First-principles data

Mn₇Ge in Fm3̄m, No. 225
functional: PBEsol
remark: doubtful
unit cell volume: 355.7 Å³
number of atoms in the cell: 32

HfCo3P2 in P6/mmm
functional: PBE
unit cell volume (Z = 1): 73.95 Å³

tungsten digermanide (WGe₂) in I4/mmm, No. 139
functional: PET-OMAD-S (machine-learned potential)
unit cell volume (6 atoms): 89.42 Å³

Sc₅AgS₈ in F4̄3m, No. 216
functional: SevenNet-l3i5 (machine-learned potential)
unit cell volume (56 atoms): 1248 Å³
volume per atom: 22.28 Å³

YSc₂N₃ in P3̄m1, No. 164
functional: r2SCAN
unit cell volume: 74.72 Å³
number of formula units Z: 1

Ba3CaNb2O9 in P-3m1
functional: r2SCAN
unit cell volume (Z = 1): 221.1 Å³

alpha-PbO2 in Pbcn
functional: GAM
unit cell volume: 175.8 Å³
number of formula units Z: 4
volume per atom: 14.65 Å³

Zn₄In₃Ga₃As₆Te₄ in P1, No. 1
functional: r²SCAN+rVV10
unit cell volume (20 atoms): 526.2 Å³
volume per atom: 26.31 Å³

MgHfNi₄ in F4̄3m, No. 216
functional: LDA
unit cell volume: 298.2 Å³
number of formula units Z: 4
volume per atom: 12.42 Å³

Pd₄InGa₅ in Cm, No. 8
functional: SOGGA
unit cell volume (20 atoms): 328.2 Å³

CoSbSe in P2/m
functional: r2SCAN
unit cell volume (Z = 2): 113.2 Å³
volume per atom: 18.87 Å³

CsKSe₂ in Pmc2₁, No. 26
functional: r²SCAN+rVV10
unit cell volume (8 atoms): 270.9 Å³

Sr(VO)₂(PO₄)₂·4H₂O in Cc, No. 9
functional: r²SCAN+U
unit cell volume (108 atoms): 1022 Å³
volume per atom: 9.460 Å³

Sr₂SI₂ in R3̄m, No. 166
functional: HSE06+D3
unit cell volume (hexagonal axes, 15 atoms): 563.1 Å³
volume per atom: 37.54 Å³

AgAlSTe in Cc, No. 9
functional: rMS-RPBEl
unit cell volume (16 atoms): 416.5 Å³

CuReN2 in P63/mmc
functional: r2SCAN
unit cell volume (8 atoms): 85.52 Å³
volume per atom: 10.69 Å³

LaLiO₂ in R3̄m, No. 166
functional: HSE06
unit cell volume (hexagonal axes, 12 atoms): 212.5 Å³
volume per atom: 17.70 Å³

Al2C in P-3m1
functional: MS0
unit cell volume: 90.89 Å³
number of formula units Z: 2

Li₄ZnS₃ in P3m1, No. 156
functional: r2SCAN
unit cell volume: 134.6 Å³
number of formula units Z: 1

BeCoSbS₂ in Pca2₁, No. 29
functional: r²SCAN+rVV10
unit cell volume: 312.6 Å³
number of atoms in the cell: 20

PrNb₂Ir₂ in I4/mmm, No. 139
functional: r2SCAN
unit cell volume: 210.4 Å³
number of atoms in the cell: 10

MgMn₆P₄ in P6̄m2, No. 187
functional: PBE
unit cell volume (Z = 1): 135.2 Å³

La₅Ru₂Pd in I4/mcm, No. 140
functional: r2SCAN
unit cell volume: 863.4 Å³
number of atoms in the cell: 32

Sb₄Se₄TeS in C2/m, No. 12
functional: r²SCAN+D3(BJ)
unit cell volume: 549.7 Å³
number of formula units Z: 2
volume per atom: 27.49 Å³